Calculated properties

formula & space group & theory & result \\
\hline
LiBaPmSe3 & P21/m, no. 11 & r2SCAN+rVV10 & n(Ba 5p) per atom summed over filled states 6.0; occupied Ba 5p band center relative to the valence band maximum -12.39 eV; n(Pm 5d) per atom summed over filled states 1.8; n(Se 4p) per atom summed over filled states 5.1; occupied Se 4p band center relative to the valence band maximum -1.50 eV \\
Tl2PtCl6 & Fm-3m, no. 225 & r2SCAN+rVV10 & n(Tl 6s) per atom summed over filled states 2.0; occupied Tl 6s band center relative to the valence band maximum -2.65 eV; n(Tl 6p) per atom summed over filled states 0.7; n(Pt 5d) per atom summed over filled states 8.0; occupied Pt 5d band center relative to the valence band maximum -3.61 eV; n(Cl 3p) per atom summed over filled states 5.3 \\
C6H4CrErNO6 & P212121, no. 19 & r2SCAN+rVV10 & n(N 2p) per atom summed over filled states 3.6; occupied N 2p band center relative to the valence band maximum -3.23 eV; n(H 1s) per atom summed over filled states 0.7; occupied H 1s band center relative to the valence band maximum -4.99 eV; n(Er 5d) per atom summed over filled states 1.2; occupied Er 5d band center relative to the valence band maximum -3.19 eV \\
Cs8Bi2S & Immm, no. 71 & r2SCAN+rVV10 & n(Cs 5p) per atom summed over filled states 6.0; occupied Cs 5p band center relative to the valence band maximum -10.10 eV; n(Bi 6s) per atom summed over filled states 1.8; occupied Bi 6s band center relative to the valence band maximum -8.87 eV; n(Bi 6p) per atom summed over filled states 4.8; occupied Bi 6p band center relative to the valence band maximum -0.40 eV \\
Sr2Rh4ZnAs3 & P-4m2 & r2SCAN meta-GGA & n(As 4p) per atom summed over filled states 3.8; centroid of the occupied As 4p PDOS (EF = 0) -4.12 eV \\
Ba2Ca7 & P-62m, no. 189 & r2SCAN meta-GGA & n(Ba 5p) per atom summed over filled states 6.0; centroid of the occupied Ba 5p PDOS (EF = 0) -14.45 eV \\
K2GePoO6 & R3, no. 146 & r2SCAN meta-GGA & n(K 3p) per atom summed over filled states 6.0; occupied K 3p band center relative to the valence band maximum -11.05 eV; n(Ge 4s) per atom summed over filled states 0.6; occupied Ge 4s band center relative to the valence band maximum -6.47 eV; n(Ge 4p) per atom summed over filled states 0.9; occupied Ge 4p band center relative to the valence band maximum -3.52 eV \\
Ba2Ag3P4 & Ibam & r2SCAN meta-GGA & n(Ba 5p) per atom summed over filled states 6.0; centroid of the occupied Ba 5p PDOS (EF = 0) -13.74 eV; n(Ag 4d) per atom summed over filled states 9.8; centroid of the occupied Ag 4d PDOS (EF = 0) -5.13 eV; n(P 3p) per atom summed over filled states 4.2; centroid of the occupied P 3p PDOS (EF = 0) -3.39 eV \\
Pt6Cu5Sn & Cmmm, no. 65 & r2SCAN meta-GGA & n(Sn 5p) per atom summed over filled states 2.7; centroid of the occupied Sn 5p PDOS (EF = 0) -4.98 eV \\
Na2Pd6P & Fm-3m, no. 225 & r2SCAN meta-GGA & n(Pd 4d) per atom summed over filled states 9.3; centroid of the occupied Pd 4d PDOS (EF = 0) -2.55 eV; n(P 3p) per atom summed over filled states 3.3; centroid of the occupied P 3p PDOS (EF = 0) -5.36 eV \\
MnNiP2 & Pmc21, no. 26 & r2SCAN meta-GGA & n(Mn 3d) per atom summed over filled states 5.9; centroid of the occupied Mn 3d PDOS (EF = 0) -2.77 eV; n(Ni 3d) per atom summed over filled states 8.8; centroid of the occupied Ni 3d PDOS (EF = 0) -3.11 eV; n(P 3p) per atom summed over filled states 3.6; centroid of the occupied P 3p PDOS (EF = 0) -5.14 eV \\
Sc3NiSn2 & Pnma & r2SCAN meta-GGA & n(Sn 5p) per atom summed over filled states 3.4; centroid of the occupied Sn 5p PDOS (EF = 0) -2.62 eV \\
Pt2NiAl & Cmmm, no. 65 & r2SCAN meta-GGA & n(Pt 5d) per atom summed over filled states 9.0; centroid of the occupied Pt 5d PDOS (EF = 0) -4.08 eV; n(Ni 3d) per atom summed over filled states 8.8; centroid of the occupied Ni 3d PDOS (EF = 0) -1.72 eV; n(Al 3p) per atom summed over filled states 2.3; centroid of the occupied Al 3p PDOS (EF = 0) -5.14 eV \\
InAlF4 & P4/mmm, no. 123 & r2SCAN meta-GGA & n(In 5s) per atom summed over filled states 1.8; occupied In 5s band center relative to the valence band maximum -1.18 eV; n(In 5p) per atom summed over filled states 0.5; occupied In 5p band center relative to the valence band maximum -3.72 eV; n(Al 3p) per atom summed over filled states 0.5; occupied Al 3p band center relative to the valence band maximum -5.76 eV \\
Ir2Si & Fm-3m & r2SCAN meta-GGA & n(Ir 5d) per atom summed over filled states 8.1; centroid of the occupied Ir 5d PDOS (EF = 0) -2.95 eV; n(Si 3p) per atom summed over filled states 2.7; centroid of the occupied Si 3p PDOS (EF = 0) -5.00 eV \\
Mg4Ag5Al & P4/mmm, no. 123 & r2SCAN meta-GGA & n(Ag 4d) per atom summed over filled states 9.9; centroid of the occupied Ag 4d PDOS (EF = 0) -5.57 eV; n(Al 3p) per atom summed over filled states 2.7; centroid of the occupied Al 3p PDOS (EF = 0) -3.88 eV \\